Simulation summary

compound & space group & functional & result \\
\hline
H1 Na1 Se1 & R3m, rhombohedral & GGA-PBE & unit-cell volume (hexagonal axes, Z = 3) 180.6 Å³ \\
Ge1 O3 Zr1 & Pm$\bar{3}$m, cubic & MACE-MPA-0 (machine-learned potential) & unit-cell volume (Z = 1) 71.75 Å³ \\
Ge1 Mn1 O3 & Pbca, orthorhombic & revPBE & unit-cell volume 1057 Å³; number of formula units Z 16 \\
RaNiO3 & P63/mmc & r²SCAN & unit-cell volume (10 atoms) 139.9 Å³ \\
O4 Ti1 V1 & P2$_1$/m, monoclinic & HSE06 & unit-cell volume 191.2 Å³; number of formula units Z 2 \\
Ag1 Cu2 Sb1 Te4 & I$\bar{4}$2m, tetragonal & rev-vdW-DF2 & unit-cell volume (16 atoms) 492.9 Å³ \\
ordered AlSe$_{0.625}$S$_{0.375}$ & P3m1, trigonal & PBE+D3(BJ) & unit-cell volume (16 atoms) 372.5 Å³ \\
Au3 Cu5 Sn8 & P$\bar{3}$m1, trigonal & SevenNet-0 (machine-learned potential) & unit-cell volume (16 atoms) 333.1 Å³ \\
C1 Cu3 La1 O5 & R3m, rhombohedral & r²SCAN+rVV10 & unit-cell volume (hexagonal axes) 477.3 Å³; number of atoms in the cell 30; volume per atom 15.91 Å³ \\
ScSbO4 & P21/c & HSE06 & unit-cell volume (12 atoms) 141.1 Å³ \\
Ag2 Lu1 Ni1 O4 & C2/m, monoclinic & GGA-PBE & unit-cell volume (Z = 2) 218.4 Å³ \\
Cd2GeS4 & I-4 & r²SCAN & unit-cell volume (14 atoms) 335.2 Å³; volume per atom 23.94 Å³ \\
Cs3LiCu2Te2S & Cmcm & r²SCANh & unit-cell volume 1462 Å³; number of atoms in the cell 36 \\
TiMoGe4 & F222 & r²SCAN & unit-cell volume (Z = 4) 372.1 Å³; volume per atom 15.50 Å³ \\
Cr1 Hf1 N3 Nb1 & I4mm, tetragonal & PET-OMat-S (machine-learned potential) & unit-cell volume (Z = 2) 128.6 Å³ \\
ordered Fr$_3$SeI$_{0.5}$Br$_{0.5}$ & P$\bar{6}$m2, hexagonal & HSE06 & unit-cell volume 609.9 Å³; number of atoms in the cell 10; volume per atom 60.99 Å³ \\
Bi2 Ge1 S7 Sb2 & P$\bar{3}$m1, trigonal & rev-vdW-DF2 & unit-cell volume 292.1 Å³; number of atoms in the cell 12 \\
Ge3 O12 Sb4 & I$\bar{4}$3d, cubic & r²SCAN & unit-cell volume (Z = 4) 1174 Å³ \\
As2 Ba1 H8 & C2/m, monoclinic & r²SCAN+D3(BJ) & unit-cell volume 330.2 Å³; number of formula units Z 2 \\
Mg2NiGaO6 & R3 & SevenNet-l3i5 (machine-learned potential) & unit-cell volume (hexagonal axes, Z = 3) 294.4 Å³; volume per atom 9.813 Å³ \\
F7 Fe1 Mn2 & C2/m, monoclinic & r²SCAN+U & unit-cell volume 284.2 Å³; number of formula units Z 2; volume per atom 14.21 Å³ \\
H16 N4 Nb1 O12 W3 & I$\bar{4}$m2, tetragonal & r²SCAN & unit-cell volume 504.0 Å³; number of formula units Z 2 \\
Pt4 Sc3 Ti1 & I4/mmm, tetragonal & r²SCAN & unit-cell volume 276.2 Å³; number of formula units Z 2; volume per atom 17.26 Å³ \\
Hf1 Sb1 Y1 & P4/nmm, tetragonal & PET-MAD-S 1.6 (machine-learned potential) & unit-cell volume (6 atoms) 150.6 Å³ \\
Cs2AuCuSe2 & C2/m & GGA-PBEsol & unit-cell volume 442.1 Å³; number of formula units Z 2 \\
Ag1 Ba2 Cd2 Cu1 S5 & Cm, monoclinic & HISS & unit-cell volume 526.6 Å³; number of atoms in the cell 22 \\
Co1 Ni1 Ru6 Si4 & Pm, monoclinic & GGA-PBE & unit-cell volume 152.9 Å³; number of atoms in the cell 12 \\
Ag1 Li1 Se1 & Cmme, orthorhombic & PET-OMat-S+D3(BJ) (machine-learned potential) & unit-cell volume (Z = 4) 247.2 Å³ \\
pyrochlore Yb$_2$Ti$_2$O$_7$ & - & vdW-DF-cx & unit-cell volume 1005 Å³; number of atoms in the cell 88 \\
ordered MnSe$_{0.5}$Te$_{0.5}$ & R$\bar{3}$m, rhombohedral & GGA-PBEsol & unit-cell volume (hexagonal axes, 12 atoms) 244.6 Å³ \\
hexagonal TiB$_2$ & - & GGA-PBEsol & unit-cell volume (Z = 1) 25.11 Å³ \\
Se2 Te1 & P$\bar{3}$m1, trigonal & r²SCAN+rVV10 & unit-cell volume (Z = 1) 82.29 Å³ \\